First-principles data

BCa<sub>3</sub>O<sub>3</sub>Sb in P6<sub>3</sub>/mmc, carbon substitutional on antimony (CSb)
functional: r2SCAN with HSE06 band edges
ZPL of the conduction-band-to-defect transition (initial charge state 0): 1.57 eV
Franck–Condon relaxation energy on electron trapping by the 0 charge state: 0.65 eV
mean phonon energy of the q → q − 1 electron-capture transition with q = 0: 39 meV
lower limit on the Huang–Rhys factor for electron capture by a center of charge 0: 16.6
classical energy barrier to non-radiative electron capture by the defect in charge state 0: 0.32 eV
luminescence peak if a centre of charge 0 captures an electron radiatively: 0.91 eV

MgO<sub>3</sub>Se in Pnma, chlorine substitutional on oxygen (ClO), site 8d at 0.18 0.08 0.36
functional: r2SCAN with HSE06 band edges
ZPL energy for hole capture by the 0 charge state: 2.92 eV
E<sub>rel</sub> (h⁺ capture at q = 0): 1.12 eV
average phonon energy ⟨ħω⟩ for hole trapping at a defect of charge 0: 53 meV
lower limit of the Huang-Rhys parameter for hole capture at q = 0: 21.1
classical activation barrier to radiationless hole capture at a centre of charge 0: 0.72 eV
peak emission energy E<sub>em</sub> for hole capture at charge 0 (if radiative): 1.80 eV

SSeW in P-3m1, missing tungsten atom (VW)
functional: r2SCAN+rVV10 with HSE06 band edges
ZPL energy for hole capture by the -2 charge state: 0.94 eV
E<sub>rel</sub> (h⁺ capture at q = -2): 0.10 eV
average phonon energy ⟨ħω⟩ for hole trapping at a defect of charge -2: 20 meV
classical activation barrier to radiationless hole capture at a centre of charge -2: 1.66 eV
peak emission energy E<sub>em</sub> for hole capture at charge -2 (if radiative): 0.84 eV
FWHM at 300 K of the luminescence from hole capture by a centre of charge -2: 0.18 eV

Cu<sub>2</sub>MgO<sub>4</sub> in I4<sub>1</sub>/a, missing copper atom (VCu)
functional: r2SCAN with HSE06 band edges
remark: further charges may be stable
ZPL energy for hole capture by the +1 charge state: 1.27 eV

N<sub>3</sub>Sr<sub>2</sub>Ta in C2/c, titanium substitutional on tantalum (TiTa)
functional: r2SCAN with HSE06 band edges
ZPL of the conduction-band-to-defect transition (initial charge state 0): 2.76 eV
Franck–Condon relaxation energy on electron trapping by the 0 charge state: 0.46 eV
mean phonon energy of the q → q − 1 electron-capture transition with q = 0: 53 meV
lower limit on the Huang–Rhys factor for electron capture by a center of charge 0: 8.6
classical energy barrier to non-radiative electron capture by the defect in charge state 0: 2.87 eV
luminescence peak if a centre of charge 0 captures an electron radiatively: 2.30 eV

ZnWO4 in P2/c, F on O's site, site 4g at 0.28 0.39 0.06
functional: r2SCAN with HSE06 band edges
remark: further charges may be stable
ZPL energy for hole capture by the 0 charge state: 3.68 eV
E<sub>rel</sub> (h⁺ capture at q = 0): 0.81 eV
average phonon energy ⟨ħω⟩ for hole trapping at a defect of charge 0: 78 meV
lower limit of the Huang-Rhys parameter for hole capture at q = 0: 10.3
classical activation barrier to radiationless hole capture at a centre of charge 0: 2.54 eV
peak emission energy E<sub>em</sub> for hole capture at charge 0 (if radiative): 2.87 eV

CaWO4 in I41/a, Nb on W's site
functional: r2SCAN with HSE06 band edges
remark: further charges may be stable
ZPL of the conduction-band-to-defect transition (initial charge state 0): 4.20 eV
Franck–Condon relaxation energy on electron trapping by the 0 charge state: 1.26 eV
mean phonon energy of the q → q − 1 electron-capture transition with q = 0: 55 meV
lower limit on the Huang–Rhys factor for electron capture by a center of charge 0: 23.0
classical energy barrier to non-radiative electron capture by the defect in charge state 0: 1.73 eV
luminescence peak if a centre of charge 0 captures an electron radiatively: 2.94 eV

Ga<sub>2</sub>SSi in I-42d, fluorine substitutional on sulfur (FS)
functional: r2SCAN with HSE06 band edges
ZPL energy for hole capture by the 0 charge state: 1.32 eV
E<sub>rel</sub> (h⁺ capture at q = 0): 0.66 eV
average phonon energy ⟨ħω⟩ for hole trapping at a defect of charge 0: 15 meV
lower limit of the Huang-Rhys parameter for hole capture at q = 0: 42.5
classical activation barrier to radiationless hole capture at a centre of charge 0: 0.17 eV
peak emission energy E<sub>em</sub> for hole capture at charge 0 (if radiative): 0.66 eV